Simulation summary

Crystal, Symmetry, System, Method, Remark, Result
alpha-spodumene (LiAlSi2O6), -, V_Si, r²SCAN with HSE06 band edges, further charges may be stable, emission FWHM at 300 K for electron capture in charge state -3 0.87 eV
Pb5ZrTi4O15 (PZT 20/80), Cmm2, "V_O, Wyckoff site 2b, x = 0, y = 0.5, z = 0.89", r²SCAN with HSE06 band edges, further charges may be stable, 300 K emission peak width (FWHM) for capture of a VBM hole by the +1 charge state 0.51 eV
pre-perovskite lead(II) titanate, I4/m, V_Pb, r²SCAN with HSE06 band edges, further charges may be stable, emission FWHM at 300 K for electron capture in charge state +1 0.75 eV
GaAlF6, R-3, V_F, r²SCAN with HSE06 band edges, -, 300 K emission peak width (FWHM) for capture of a VBM hole by the 0 charge state 0.95 eV
Tm6UO12, R-3, H_i, r²SCAN with HSE06 band edges, further charges may be stable, 300 K emission peak width (FWHM) for capture of a VBM hole by the 0 charge state 0.58 eV
Sr2Zn2O2SeS, P3m1, S vacancy, r²SCAN with HSE06 band edges, -, 300 K emission peak width (FWHM) for capture of a VBM hole by the +1 charge state 0.54 eV
Ag2CdSnS4, I-42m, S vacancy, r²SCAN+rVV10 with HSE06 band edges, -, 300 K emission peak width (FWHM) for capture of a VBM hole by the +1 charge state 0.26 eV
Bi6TeO12, R-3, O_i, r²SCAN+rVV10 with HSE06 band edges, further charges may be stable, emission FWHM at 300 K for electron capture in charge state +2 0.55 eV